Calculations on tetragonal CsScF₄ (P4/mmm) with r2SCAN yield an ε<sub>p</sub> of occupied Cs states of -4.47 eV. With r²SCAN+rVV10, we obtain for CsMgCl3 (P63/mmc) an ε<sub>p</sub> of occupied Cs states of -5.84 eV and an E<sub>min</sub>(Cl p band) − E<sub>max</sub>(Cs p band) of 2.85 eV.